According to r2SCAN+rVV10, Cs2Be3TeS3 (space group Cc) has a net magnetization of 0.00 Bohr magnetons per atom.
At the PBE level, CsCaBiF6 (space group P2_1/m) shows a net magnetization of 0.00 Bohr magnetons per atom.
At the r2SCAN+rVV10 level, Ba2S3 (space group I4_1md) shows a net magnetization of 0.00 Bohr magnetons per atom.
According to PBE, V2CAs (space group P63/mmc) has a net magnetization of 0.00 Bohr magnetons per atom.
At the r2SCAN+rVV10 level, LiSbS2 (space group Cc) shows a net magnetization of 0.00 Bohr magnetons per atom.
At the r2SCAN level, Na2Zn2O3 (space group C2/m) shows a net magnetization of 0.00 Bohr magnetons per atom.
According to r2SCAN0, RbKBr2 (space group Fm-3m) has a net magnetization of 0.00 Bohr magnetons per atom.
According to r2SCAN, ZnBe2N2 (space group I4/mmm) has a net magnetization of 0.00 Bohr magnetons per atom.
According to r2SCAN, Nb5CuP3 (space group Amm2) has a net magnetization of 0.00 Bohr magnetons per atom.
At the r2SCAN level, TiVSn (space group P-3m1) shows a net magnetization of 0.00 Bohr magnetons per atom.
According to r2SCAN, K2BaPo2 (space group P-3m1) has a net magnetization of 0.00 Bohr magnetons per atom.
At the PBE level, Cs2PtP2 (space group Cmcm) shows a net magnetization of 0.00 Bohr magnetons per atom.
At the r2SCAN+D4 level, YSiTe (space group P4/nmm) shows a net magnetization of 0.00 Bohr magnetons per atom.
According to r2SCAN, BaPt2Ga2 (space group I4/mmm) has a net magnetization of 0.00 Bohr magnetons per atom.
At the PBE level, Mg2Ga5 (space group I4/mmm) shows a net magnetization of 0.00 Bohr magnetons per atom.
At the r2SCAN+rVV10 level, Cs3Ag3Bi2 (space group R-3m) shows a net magnetization of 0.00 Bohr magnetons per atom.
According to PBE, ErSCl (space group Pmmn) (remark: 4f moments left out) has a net magnetization of 0.00 Bohr magnetons per atom.
According to r2SCAN, WNiP2 (space group P63/mmc) has a net magnetization of 0.00 Bohr magnetons per atom.
At the r2SCAN level, LaOsBH (space group P4/nmm) shows a net magnetization of 0.00 Bohr magnetons per atom.
At the PBEsol level, ScI2 (space group P-3m1) shows a net magnetization of 0.00 Bohr magnetons per atom.
According to r2SCAN+rVV10, NaSrPo3 (space group Cmcm) has a net magnetization of 0.00 Bohr magnetons per atom.
At the r2SCAN level, Ta3N5 (space group Cmcm) shows a net magnetization of 0.00 Bohr magnetons per atom.
At the r2SCAN level, CsSrF3 (space group R-3c) shows a net magnetization of 0.00 Bohr magnetons per atom.
At the r2SCAN level, CaPrCo2O6 (space group R32) (remark: 4f moments left out) shows a net magnetization of 0.35 Bohr magnetons per atom.